First-principles data

crystal; theory; remark; n-type Schottky barrier height [eV]; p-type Schottky barrier height [eV]
Ti3AlN(111)/ZnO(11-20); r2SCAN+rVV10 with HSE06 band edges; this method failed a lab check: a barrier's change between two metals on one substrate; -0.0645; 2.59